Computed values

InGaAl2N4 (P-42m) was studied in SevenNet-0 (machine-learned potential), where its unit cell volume equals 97.59 Å³, its number of atoms in the cell equals 8 and its volume per atom equals 12.20 Å³.